Simulation summary

formula & symmetry & functional & remark & result \\
\hline
Ta7V12WS38 & P3 & r²SCAN & - & cell volume (Z = 1) 1129 Å³ \\
V$_{12}$GeAs$_3$ & Fm-3 & r²SCAN & - & cell volume (64 atoms) 840.3 Å³ \\
BaClBr & P4/nmm & GGA-PBE & - & cell volume (6 atoms) 199.7 Å³ \\
InV$_4$Te$_8$ & C2/m & r2SCAN+rVV10 & - & cell volume (26 atoms) 701.5 Å³; volume per atom 26.98 Å³ \\
orthorhombic CuGeO$_3$ & - & rev-vdW-DF2 & - & cell volume 121.1 Å³; number of atoms in the cell 10; volume per atom 12.11 Å³ \\
C15 CaAl$_2$ & Fd-3m & SevenNet-l3i5 (machine-learned potential) & - & cell volume (24 atoms) 516.0 Å³ \\
BaCuAgAs$_2$ & I-4m2 & r²SCAN & - & cell volume (Z = 2) 219.9 Å³ \\
Sr3Pd2Au2Si4 & Immm & r²SCAN & - & cell volume 473.7 Å³; number of atoms in the cell 22 \\
Co2Si3Ge & Pn-3m & DFT-LDA & - & cell volume 152.8 Å³; number of formula units Z 2 \\
MgTiH$_6$ & R-3 & WC & - & cell volume (hexagonal axes, Z = 3) 195.5 Å³ \\
SnHgSe$_2$ & P3m1 & r2SCAN+rVV10 & - & cell volume 246.6 Å³; number of formula units Z 2 \\
KSiH$_3$ & R3m & r²SCAN & - & cell volume (hexagonal axes, 15 atoms) 276.6 Å³; volume per atom 18.44 Å³ \\
Na$_7$VO$_6$ & P4$_2$/nnm & r²SCAN & - & cell volume (28 atoms) 436.2 Å³ \\
AgOsCa$_2$O$_6$ & Fm-3m & WC & - & cell volume 536.7 Å³; number of formula units Z 4; volume per atom 13.42 Å³ \\
Pd2Ge3 & Pnma & GGA-PBEsol & - & cell volume (Z = 4) 336.5 Å³ \\
HfSi$_4$C$_5$ & I-4m2 & GGA-PBEsol & - & cell volume (20 atoms) 226.6 Å³ \\
Cd$_2$HfSnO$_6$ & P4/mmm & GGA-PBE & - & cell volume 135.6 Å³; number of atoms in the cell 10 \\
CsTa3O6(SeO3)2 & P-3m1 & HSEsol & - & cell volume (Z = 1) 279.4 Å³; volume per atom 15.52 Å³ \\
SnO & Fm-3m & GGA-PBE & - & cell volume (8 atoms) 134.1 Å³; volume per atom 16.76 Å³ \\
Nb$_3$SeI$_3$Cl$_4$ & P3m1 & rev-vdW-DF2 & - & cell volume (Z = 1) 291.5 Å³ \\
BaH2GeO4 & I-42d & SevenNet-l3i5 (machine-learned potential) & - & cell volume 423.4 Å³; number of atoms in the cell 32 \\
TaRhNiMn & I-4m2 & MACE-MPA-0 (machine-learned potential) & not the ground state & cell volume (Z = 2) 111.8 Å³ \\
ScRuN & Pmma & r²SCAN & - & cell volume 946.9 Å³; number of formula units Z 26 \\
Ti$_3$TeSe & Cmcm & r2SCAN+D3(BJ) & - & cell volume 406.9 Å³; number of atoms in the cell 20 \\
Y$_6$Pd$_2$LiHg$_3$ & I4mm & DFT-LDA & - & cell volume 525.4 Å³; number of atoms in the cell 24; volume per atom 21.89 Å³ \\
MnFePt & I4mm & MACE-MPA-0 (machine-learned potential) & - & cell volume (6 atoms) 82.91 Å³ \\
MnFe & Pmma & r²SCAN & - & cell volume 53.44 Å³; number of atoms in the cell 4 \\
LiCuCdGeS$_4$ & I-4 & r²SCAN & - & cell volume 330.7 Å³; number of atoms in the cell 16 \\
MgGeO$_3$ & C2/m & RPBE & - & cell volume (Z = 4) 237.4 Å³; volume per atom 11.87 Å³ \\
PbGe3SeSTe2 & Pm & GGA-PBE & - & cell volume 218.4 Å³; number of atoms in the cell 8; volume per atom 27.30 Å³ \\
BeMnCl$_4$ & I-4 & r2SCAN+U+rVV10 & - & cell volume 281.6 Å³; number of formula units Z 2 \\
MnCo$_2$ & I4/mmm & GGA-PBE & - & cell volume (6 atoms) 66.54 Å³; volume per atom 11.09 Å³ \\